Computed values

Calculations on BaPtSn (space group C2/m) with DFT (r2SCAN) yield an elastic constant C11 of 51.0 GPa, an elastic constant C12 of 31.3 GPa, an elastic constant C13 of 19.7 GPa, an elastic constant C22 of 117 GPa, an elastic constant C23 of 25.0 GPa and an elastic constant C33 of 64.0 GPa.
Calculations on Ba3Sr2Sb3 (space group P63/mcm) with r²SCAN+rVV10 yield an elastic constant C11 of 72.1 GPa, an elastic constant C12 of 23.5 GPa, an elastic constant C13 of 11.8 GPa, an elastic constant C33 of 46.3 GPa and an elastic constant C44 of 15.9 GPa.
Calculations on BaCrN3 (space group P21/m) with DFT (r2SCAN) yield an elastic constant C44 of 40.3 GPa, an elastic constant C55 of 36.2 GPa, an elastic constant C66 of 40.4 GPa, an elastic constant C15 of 16.9 GPa, an elastic constant C25 of 1.1 GPa and an elastic constant C35 of 4.7 GPa.
With r²SCAN+U, we obtain for manganoblödite (Na2Mn(SO4)2·4H2O) an elastic constant C46 of -1.7 GPa.